BEEF-vdW run on UNi5 (space group F-43m) finished: unit-cell volume (Z = 4) = 315.3 Å³
PET-MAD-S 1.6 (machine-learned potential) run on ordered Mg0.5Cd0.5Se (space group No. 115) finished: conventional cell volume (4 atoms) = 109.9 Å³
DFT-PBEsol run on Fe3MnPtNi (space group No. 99) (remark: doubtful) finished: cell volume V = 69.62 Å³, number of formula units Z = 1
BEEF-vdW run on CuAu-ordered AgInS2 finished: volume of the unit cell (Z = 1) = 103.3 Å³, volume per atom = 25.83 Å³
r2SCAN+U run on Li3Ni4O8 (space group No. 12) finished: volume of the conventional unit cell = 265.2 Å³, number of formula units Z = 2, volume per atom = 8.840 Å³
DFT-PBEsol run on In2SnSe (space group No. 31) finished: unit cell volume = 257.4 Å³, number of formula units Z = 2
RPBE run on rock salt InN (space group No. 225) finished: conventional cell volume (Z = 4) = 108.0 Å³
SevenNet-0 (machine-learned potential) run on Ta5Mo3 (space group No. 65) finished: volume of the conventional unit cell (16 atoms) = 277.0 Å³
DFT (r2SCAN) run on TiB (space group No. 62) finished: cell volume V = 84.74 Å³, number of atoms in the cell = 8
hybrid DFT (HSE06) run on SrCr2O5 (space group No. 11) finished: volume of the conventional unit cell (16 atoms) = 208.9 Å³
hybrid DFT (HSE06) run on Sn2GeSe3 (space group No. 8) finished: volume of the unit cell = 317.5 Å³, number of formula units Z = 2, volume per atom = 26.46 Å³
DFT (r2SCAN) run on CaB2GeO6 (space group No. 148) finished: unit-cell volume (hexagonal axes, 30 atoms) = 300.1 Å³, volume per atom = 10.00 Å³
DFT (r2SCAN) run on Mg14Rh6IrCu21 (space group No. 148) finished: cell volume V (hexagonal axes, Z = 3) = 1821 Å³
hybrid DFT (HSE06) run on In4O5Te (space group No. 12) finished: unit-cell volume (20 atoms) = 346.2 Å³, volume per atom = 17.31 Å³
PBE+D3(BJ) run on alpha-Bi2SeO5 (space group No. 39) finished: unit-cell volume = 1030 Å³, number of formula units Z = 8
DFT (LDA) run on GaN (space group P63/mmc) finished: unit-cell volume = 61.14 Å³, number of atoms in the cell = 4
DFT (r2SCAN) run on Li2CaBr4 (space group No. 12) finished: conventional cell volume (Z = 2) = 374.2 Å³
DFT (LDA) run on Nb2CrMo3 (space group No. 166) finished: unit-cell volume (hexagonal axes) = 282.5 Å³, number of formula units Z = 3, volume per atom = 15.70 Å³
DFT (r2SCAN) run on La4Mg3O9 (space group No. 9) finished: volume of the unit cell (Z = 4) = 917.1 Å³
DFT (r2SCAN) run on Cu2Ga2Se3S (space group No. 5) finished: volume of the conventional unit cell = 335.6 Å³, number of formula units Z = 2
LAK run on δ-VN finished: cell volume (Z = 4) = 71.35 Å³
MACE-MPA-0 (machine-learned potential) run on CoNiGeSi (space group No. 26) finished: unit cell volume (8 atoms) = 101.0 Å³
SevenNet-l3i5 (machine-learned potential) run on L12 ZrAl3 (space group Pm-3m) finished: volume of the unit cell (4 atoms) = 69.28 Å³
r2SCAN+rVV10 run on K3AgAl4O8 (space group No. 14) finished: cell volume = 867.8 Å³, number of formula units Z = 4
MACE-MPA-0 (machine-learned potential) run on Ru2SiO (space group No. 187) finished: unit-cell volume = 97.17 Å³, number of formula units Z = 2
MACE-MPA-0 (machine-learned potential) run on NbSiCSn (space group No. 156) finished: unit cell volume = 136.4 Å³, number of atoms in the cell = 8
DFT (r2SCAN) run on rock-salt ScN (space group Fm-3m) finished: unit-cell volume (8 atoms) = 91.04 Å³
DFT (r2SCAN) run on Ba4Si4O11 (space group No. 4) finished: unit cell volume (Z = 2) = 632.7 Å³
DFT-PBEsol run on HfNbCN (space group No. 51) finished: cell volume V = 90.14 Å³, number of formula units Z = 2
revPBE run on MgLaAuAl (space group No. 216) finished: volume of the unit cell (16 atoms) = 379.0 Å³
SevenNet-0 (machine-learned potential) run on KRbLiHgF6 (space group No. 129) finished: unit cell volume (20 atoms) = 315.4 Å³
PET-OMat-S (machine-learned potential) run on RhMgIn3 (space group Pm-3m) finished: conventional cell volume = 138.6 Å³, number of atoms in the cell = 5, volume per atom = 27.72 Å³